- Hf3LiAl2 (space group P4/mmm): GGA-PBEsol volume of the unit cell 111.0 Å³, number of formula units Z 1
- Sr2PdHO2 (space group Immm): r²SCAN+rVV10 volume of the unit cell (Z = 2) 173.3 Å³, volume per atom 14.44 Å³
- silver tantalate (space group Cc): r²SCAN volume of the unit cell 290.0 Å³, number of atoms in the cell 20, volume per atom 14.50 Å³
- WMo3S2Se4Te2 (space group P3m1): rev-vdW-DF2 volume of the unit cell (12 atoms) 251.0 Å³
- Ag3POS3 (space group Cm): GGA-PBEsol volume of the unit cell 313.6 Å³, number of formula units Z 2
- ordered Cd0.5Zn0.5Cl2 (space group I-4): PET-MAD-S 1.6 (machine-learned potential) volume of the unit cell (12 atoms) 341.0 Å³
- potassium molybdate(VI) (space group C2/m): r²SCAN volume of the unit cell (Z = 4) 506.5 Å³, volume per atom 18.09 Å³
- MgPb2Bi2 (space group P-3m1): r²SCAN volume of the unit cell (5 atoms) 165.6 Å³
- Rb2SbNbO6 (space group Fm-3m): PET-OMAD-S (machine-learned potential) volume of the unit cell 522.9 Å³, number of formula units Z 4
- Ba31YO31N (space group C2/m): GGA-PBEsol volume of the unit cell 2627 Å³, number of atoms in the cell 128, volume per atom 20.52 Å³
- CaZnF4 (space group I41/a): r²SCAN+rVV10 volume of the unit cell (Z = 4) 298.8 Å³, volume per atom 12.45 Å³
- Fe3Ir4Si (space group I4/mmm): HISS volume of the unit cell (16 atoms) 211.8 Å³
- Tl2PbZn2S4 (space group C2/m): SevenNet-l3i5 (machine-learned potential) volume of the unit cell 467.5 Å³, number of formula units Z 2
- C14H14CoO7 (space group C2/c): r²SCAN+rVV10 volume of the unit cell 1295 Å³, number of atoms in the cell 144
- Hf6CN5 (space group C2/m): MACE-MPA-0 (machine-learned potential) volume of the unit cell (24 atoms) 281.7 Å³
- cupric iodide (space group C2/m): rev-vdW-DF2 volume of the unit cell 185.0 Å³, number of formula units Z 2, volume per atom 30.84 Å³